DFT results

trigonal Be4KO7Sb (No. 156); r2SCAN; cell volume 124.3 Å³; number of formula units Z 1
hexagonal BaCl2 (barium chloride) (No. 189); SevenNet-l3i5+D3(BJ) (machine-learned potential); unit cell volume (Z = 3) 263.4 Å³